Formula	Symmetry	Functional	Result
C18H14BrNO2S	P-1	r²SCAN+rVV10	number of electrons in occupied 2p states per C atom 2.8; C 2p-band center vs. VBM (occupied states) -4.61 eV; number of electrons in occupied 1s states per H atom 0.7; H 1s-band center vs. VBM (occupied states) -5.29 eV; number of electrons in occupied 2p states per O atom 4.5; O 2p-band center vs. VBM (occupied states) -3.88 eV
Zr5PtSb3	P63/mcm	r²SCAN	number of electrons in occupied 5p states per Sb atom 3.6; centroid of the occupied Sb 5p PDOS (E_F = 0) -3.62 eV
La2AgAl6Si4	R-3m	r²SCAN	number of electrons in occupied 3p states per Al atom 2.0; centroid of the occupied Al 3p PDOS (E_F = 0) -4.29 eV; number of electrons in occupied 3p states per Si atom 3.1; centroid of the occupied Si 3p PDOS (E_F = 0) -3.22 eV
Ba2YInTe5	Cmc21	r²SCAN+rVV10	number of electrons in occupied 5p states per Ba atom 6.0; Ba 5p-band center vs. VBM (occupied states) -12.97 eV; number of electrons in occupied 4d states per Y atom 1.8; number of electrons in occupied 5s states per In atom 1.1; In 5s-band center vs. VBM (occupied states) -6.00 eV; number of electrons in occupied 5p states per In atom 1.8
C8H8CoN4O2S2	P21/c	r²SCAN+rVV10	number of electrons in occupied 3d states per Co atom 7.3; Co 3d-band center vs. VBM (occupied states) -2.13 eV; number of electrons in occupied 2p states per C atom 2.6; C 2p-band center vs. VBM (occupied states) -5.85 eV; number of electrons in occupied 2p states per O atom 4.6; O 2p-band center vs. VBM (occupied states) -4.22 eV
Mg3CrH8	P212121	r²SCAN	number of electrons in occupied 3d states per Cr atom 6.0; Cr 3d-band center vs. VBM (occupied states) -1.70 eV; number of electrons in occupied 1s states per H atom 1.4; H 1s-band center vs. VBM (occupied states) -4.82 eV
Tl3PO3S	P63	r²SCAN+rVV10	number of electrons in occupied 6s states per Tl atom 1.7; Tl 6s-band center vs. VBM (occupied states) -3.47 eV; number of electrons in occupied 6p states per Tl atom 0.8; Tl 6p-band center vs. VBM (occupied states) -2.69 eV; number of electrons in occupied 3p states per P atom 1.2; P 3p-band center vs. VBM (occupied states) -5.33 eV
K2Sr2PuO6	C2/m	r²SCAN+U	number of electrons in occupied 2p states per O atom 4.9; O 2p-band center vs. VBM (occupied states) -2.28 eV
Rh6Sn5B2	P-62m	r²SCAN	number of electrons in occupied 2p states per B atom 2.4; centroid of the occupied B 2p PDOS (E_F = 0) -4.84 eV
Y2MnGe3	Pmm2	r²SCAN	number of electrons in occupied 4p states per Ge atom 3.0; centroid of the occupied Ge 4p PDOS (E_F = 0) -3.45 eV
Zr5ZnGe3	P63/mcm	r²SCAN	number of electrons in occupied 4p states per Ge atom 3.1; centroid of the occupied Ge 4p PDOS (E_F = 0) -2.66 eV
Cs2Si2Se5	C2/c	r²SCAN+rVV10	number of electrons in occupied 5p states per Cs atom 6.0; Cs 5p-band center vs. VBM (occupied states) -7.70 eV; number of electrons in occupied 3p states per Si atom 2.3; number of electrons in occupied 4p states per Se atom 4.7; Se 4p-band center vs. VBM (occupied states) -1.87 eV